First-principles data

tetragonal ScHfBi in P4/nmm by PBEsol → volume of the unit cell 140.0 Å³, number of formula units Z 2, volume per atom 23.34 Å³
CoSn4 in Ccce by r²SCAN → volume of the unit cell (20 atoms) 447.4 Å³, volume per atom 22.37 Å³
trigonal GaAl$_2$P$_2$As in P3m1 by PBEsol → volume of the unit cell 253.9 Å³, number of atoms in the cell 12
cubic TiIrZnAl in F$\bar{4}$3m by r²SCAN → volume of the unit cell (Z = 4) 229.0 Å³
monoclinic ordered Ta$_{0.2}$Nb$_{0.8}$N in C2/m by PBE → volume of the unit cell 216.8 Å³, number of atoms in the cell 20, volume per atom 10.84 Å³
CsTbS2 in R-3m by SevenNet-l3i5 (machine-learned potential) → volume of the unit cell (hexagonal axes, 12 atoms) 356.6 Å³, volume per atom 29.72 Å³
monoclinic ScNi$_6$C$_2$Te$_2$ in Pm by LDA → volume of the unit cell 151.4 Å³, number of atoms in the cell 11, volume per atom 13.76 Å³
chalcopyrite CuBSe$_2$ by r2SCAN0 → volume of the unit cell (Z = 4) 268.3 Å³
trigonal Ti$_2$N$_2$Se in P$\bar{3}$m1 by PBEsol → volume of the unit cell (Z = 1) 62.82 Å³
monoclinic KH$_2$PO$_3$Te in Cm by r²SCAN → volume of the unit cell (Z = 2) 263.9 Å³
cubic Li$_2$RhIn in F$\bar{4}$3m by PET-OMAD-S (machine-learned potential) → volume of the unit cell 241.3 Å³, number of formula units Z 4
rhombohedral KSmO$_2$ in R$\bar{3}$m by r²SCAN → volume of the unit cell (hexagonal axes) 204.7 Å³, number of atoms in the cell 12
orthorhombic MnMoN in Pmn2$_1$ by PBEsol → volume of the unit cell (Z = 2) 64.80 Å³, volume per atom 10.80 Å³
SmPd5As in P4/mmm by r²SCAN → volume of the unit cell (7 atoms) 120.5 Å³, volume per atom 17.22 Å³
Mg3CdTe4 in P-43m by PET-OMAD-S (machine-learned potential) → volume of the unit cell (8 atoms) 268.4 Å³, volume per atom 33.55 Å³
tetragonal MgTa$_2$N$_4$ in P4$_1$22 by HSEsol → volume of the unit cell (Z = 4) 325.9 Å³, volume per atom 11.64 Å³
hexagonal ZrNiSb in P6$_3$mc by PBEsol → volume of the unit cell (6 atoms) 106.6 Å³
Rb7Ce3EuGdS12 in P2 by r2SCAN+rVV10 → volume of the unit cell (Z = 1) 700.3 Å³, volume per atom 29.18 Å³
tetragonal NbSiAs in P4/nmm by r²SCAN → volume of the unit cell (Z = 2) 97.20 Å³
monoclinic TlFeSe$_2$ in C2/m by PBEsol (remark: not the ground state; doubtful) → volume of the unit cell 366.5 Å³, number of formula units Z 4
orthorhombic Pb$_2$CdUO$_8$ in Pmmm by r²SCAN → volume of the unit cell 173.0 Å³, number of formula units Z 1
Zn2SnGeSb4 in I-4 by r²SCAN → volume of the unit cell 479.8 Å³, number of formula units Z 2
rhombohedral CaTl$_2$MoWO$_8$ in R3m by HSE06 → volume of the unit cell (hexagonal axes, Z = 3) 688.2 Å³
triclinic Cd(OH)$_2$·4H$_2$O in P1 by r2SCAN+rVV10 → volume of the unit cell 137.7 Å³, number of formula units Z 1, volume per atom 8.100 Å³